First-principles data

According to DFT-r2SCAN, rock-salt SZn (Fm$\bar{3}$m) has a cell volume V of 129.7 Å³ and a number of formula units Z of 4.
At the DFT (LDA) level, 4H-Ag (P6$_{3}$/mmc) shows a conventional cell volume (4 atoms) of 64.31 Å³.
At the PET-OMAD-S (machine-learned potential) level, orthorhombic Au$_{2}$Y$_{3}$Zn$_{3}$ (Cmcm) shows a unit cell volume (Z = 4) of 661.8 Å³ and a volume per atom of 20.68 Å³.
According to rev-vdW-DF2, Ca3SnCl8 (P3m1) has a cell volume of 335.9 Å³ and a number of formula units Z of 1.
According to DFT-r2SCAN, trigonal FeIr$_{3}$Ni$_{2}$Si$_{3}$ (P3m1) has a conventional cell volume (Z = 1) of 124.0 Å³.
According to DFT-r2SCAN, monoclinic Pb$_{4}$S$_{3}$Se$_{3}$Sn$_{2}$ (Cm) has a volume of the conventional unit cell of 667.3 Å³, a number of formula units Z of 2 and a volume per atom of 27.80 Å³.
According to DFT-r2SCAN, orthorhombic B$_{6}$Ta$_{2}$Ti$_{3}$ (Cmmm) has a unit cell volume (22 atoms) of 225.1 Å³.
At the DFT-HSE06 level, tetragonal Ge$_{2}$Ir (I4/mcm) shows a unit cell volume of 188.2 Å³ and a number of atoms in the cell of 12.
According to DFT-HSE06, hexagonal AlFeIn$_{2}$O$_{6}$ (P$\bar{6}$m2) has a cell volume (Z = 1) of 112.9 Å³.
According to r2SCAN+rVV10, ZrSnS3 (Pnma) has a volume of the conventional unit cell (Z = 4) of 479.8 Å³.
At the PET-OMat-S (machine-learned potential) level, trigonal CuI$_{3}$Li$_{2}$ (P$\bar{3}$m1) shows a cell volume of 154.8 Å³ and a number of formula units Z of 1.
According to r2SCAN+D4, trigonal Cu$_{2}$Li$_{4}$Te$_{3}$ (P$\bar{3}$m1) has a unit cell volume (Z = 1) of 185.6 Å³.
According to PET-OMAD-S (machine-learned potential), orthorhombic Ge$_{2}$SiSn (Pmm2) has a unit-cell volume of 297.4 Å³ and a number of formula units Z of 3.
According to DFT-PBE, Nd2Cu9Mn3As7 (Pm) has a unit-cell volume of 340.0 Å³, a number of atoms in the cell of 21 and a volume per atom of 16.19 Å³.
At the rVV10 level, tetragonal RhTi shows a cell volume V (2 atoms) of 30.48 Å³ and a volume per atom of 15.24 Å³.
At the rMS-RPBEl level, hexagonal CaCu$_{3}$Si$_{2}$ (P6/mmm) shows a unit cell volume of 91.33 Å³ and a number of formula units Z of 1.